Computed values

Au2As3 (C2/m), (010) surface, sites: 1 by the study of adsorption in the RPA (on RPBE's orbitals and r2SCAN's structures) → adsorption energy of COOH in the RPA -0.18 eV